DFT results

Within HSE06 + spin-orbit coupling, electrons in BaTiV2O8 (C2/m) is found to have a max. power factor/τ (T = 300 K) of 6.5 ×10¹⁰ W/(m K² s), a max. power factor/τ (T = 600 K) of 14 ×10¹⁰ W/(m K² s) and a max. power factor/τ (T = 900 K) of 19 ×10¹⁰ W/(m K² s).
Within HSE06 + spin-orbit coupling, free carriers (electrons) in HgCu2SiSe4 (I-42m, No. 121) is found to have a max. power factor/τ (Seebeck magnitude ≥ 100 μV/K, T = 300 K) of 1.3 ×10¹⁰ W/(m K² s) and a max. power factor/τ (Seebeck magnitude ≥ 100 μV/K, T = 600 K) of 3.7 ×10¹⁰ W/(m K² s).
Hole-type charge carriers in rock-salt PbPo was studied in r²SCAN + spin-orbit coupling (remark: The undoped crystal's own electrons and holes change the coefficient by 10 μV/K or more up to 10¹⁹ per cm³ at 300 K, up to 10²⁰ at 600 K and up to 10²⁰ at 900 K, and the second set's often at heavier doping and lower temperature too. Those values hang on the overlap, and on giving electrons and holes the same relaxation time. r2SCAN can close a real gap. HSE06 gives these bands no gap), where its max. power factor/τ (T = 300 K) equals 51 ×10¹⁰ W/(m K² s), its max. power factor/τ (T = 600 K) equals 120 ×10¹⁰ W/(m K² s) and its max. power factor/τ (T = 900 K) equals 160 ×10¹⁰ W/(m K² s).
Within r²SCAN + spin-orbit coupling, free carriers (electrons) in trigonal TbH3 (remark: The undoped crystal's own electrons and holes change the coefficient by 10 μV/K or more up to 10¹⁹ per cm³ at 300 K, up to 10¹⁹ at 600 K and up to 10²⁰ at 900 K, and the second set's often at heavier doping and lower temperature too. Those values, of which some even have their sign reversed, hang on the gap, and on giving electrons and holes the same relaxation time. r2SCAN can close a real gap. In the DFT code and without spin-orbit coupling, HSE06 gives these bands a gap of 0.27 eV) is found to have a max. power factor/τ (T = 300 K) of 2.6 ×10¹⁰ W/(m K² s), a max. power factor/τ (T = 600 K) of 7.2 ×10¹⁰ W/(m K² s) and a max. power factor/τ (T = 900 K) of 13 ×10¹⁰ W/(m K² s).